- C₄Mn₄Y (No. 87), double counting: fixed, bands: r2scan, kelvin: 600: r2SCAN+DMFT at 600 K with a fixed double counting magnetic ions' share of the states at the poorer edge of the gap by DMFT, taken as 0 if there is no gap or a wide band sets it 0.00 %
- CuScSe₂SnTe (No. 63): PET-OMat-S (machine-learned potential) lowest optical phonon at the zone centre (negative if imaginary) -30.97 cm⁻¹
- C₂H₁₄CuF₈N₂O₄V₂ (No. 2): r2SCAN+U+rVV10 shifted to the HSE06 gap refractive index at long wavelengths 1.58, electronic permittivity 2.48, refractive index at 589 nm 1.60, birefringence at long wavelengths 0.166, birefringence at 589 nm 0.178, Abbe number 32
- Au₃In (No. 59): r²SCAN bulk modulus 127 GPa